Simulation summary

When cubic Nb2MoAl in No. 225 is calculated with r2SCAN meta-GGA, the unit-cell volume (16 atoms) is 268.6 Å³. We ran PET-MAD-S 1.6 (machine-learned potential) on orthorhombic TaWMoSi6 in No. 42 and found that its unit-cell volume is 490.3 Å³, its number of atoms in the cell is 36 and its volume per atom is 13.62 Å³. We ran r2SCAN meta-GGA on trigonal Pb7Th3Si6O25 in No. 143 and found that its unit-cell volume (Z = 1) is 611.7 Å³. When rhombohedral LiBeAs in No. 160 is calculated with r2SCAN meta-GGA, the unit-cell volume (hexagonal axes) is 750.1 Å³ and the number of formula units Z is 18. We ran rVV10 on monoclinic ZrTiSe6 in No. 6 and found that its unit-cell volume is 189.4 Å³ and its number of atoms in the cell is 8. When orthorhombic Mg3WN4 in No. 63 is calculated with r2SCAN meta-GGA, the unit-cell volume is 428.5 Å³ and the number of atoms in the cell is 32. When tetragonal Mg8Hg8Zn15SnSe32 in No. 81 is calculated with HSEsol, the unit-cell volume is 1599 Å³ and the number of atoms in the cell is 64. We ran r²SCAN+rVV10 on CsLiCdF4 in P4/mmm and found that its unit-cell volume (7 atoms) is 134.3 Å³. When monoclinic tellurium disulfide (TeS2) in No. 5 is calculated with rVV10 (remark: doubtful: it relaxed to a cell whose proportions differ from the given one's by over 8%), the unit-cell volume (Z = 2) is 161.2 Å³. We ran r2SCAN meta-GGA on monoclinic Li3Ce2NpSe6 in No. 12 and found that its unit-cell volume (24 atoms) is 605.0 Å³. We ran r²SCAN+rVV10 on monoclinic Mg2BeBr6 in No. 15 and found that its unit-cell volume is 1062 Å³ and its number of atoms in the cell is 36. When Ni3MnTe8 in C2/m is calculated with r²SCAN+rVV10, the unit-cell volume is 565.2 Å³, the number of formula units Z is 2 and the volume per atom is 23.55 Å³. When orthorhombic K2PdWS4 in No. 70 is calculated with r²SCAN+rVV10, the unit-cell volume is 1629 Å³ and the number of atoms in the cell is 64. We ran DFT (PBEsol) on orthorhombic BaSrHfZrO6 in No. 47 and found that its unit-cell volume is 142.3 Å³, its number of formula units Z is 1 and its volume per atom is 14.23 Å³. We ran r²SCAN+D3(BJ) on triclinic C3S8 in No. 2 and found that its unit-cell volume is 451.0 Å³ and its number of atoms in the cell is 22. We ran HSE06 hybrid DFT on trigonal LaMgIO6 in No. 149 and found that its unit-cell volume is 121.1 Å³, its number of formula units Z is 1 and its volume per atom is 13.46 Å³. We ran M06-SX on triclinic Cd3Hg3S2Se4 in No. 1 and found that its unit-cell volume (12 atoms) is 334.7 Å³ and its volume per atom is 27.89 Å³. We ran r²SCAN+rVV10 on cubic ScTiMn4 in No. 216 (remark: doubtful) and found that its unit-cell volume is 392.6 Å³ and its number of formula units Z is 4. When monoclinic Ti10B3C3Si4 in No. 10 is calculated with DFT (PBEsol), the unit-cell volume (20 atoms) is 252.1 Å³. When Li3TaS4 in P-43m is calculated with r²SCAN+rVV10, the unit-cell volume is 216.0 Å³, the number of formula units Z is 1 and the volume per atom is 27.00 Å³. When monoclinic InGa3Al2As5N in No. 8 is calculated with WC, the unit-cell volume (Z = 2) is 520.8 Å³. We ran vdW-DF3-opt1 on ZrSi2-type hafnium disilicide and found that its unit-cell volume is 193.5 Å³, its number of atoms in the cell is 12 and its volume per atom is 16.12 Å³. When orthorhombic TiTa3N6 in No. 22 is calculated with r2SCAN meta-GGA, the unit-cell volume is 944.8 Å³, the number of atoms in the cell is 80 and the volume per atom is 11.81 Å³. When R-niobium pentoxide in No. 12 is calculated with MACE-MPA-0+D3(BJ) (machine-learned potential), the unit-cell volume (Z = 2) is 202.9 Å³.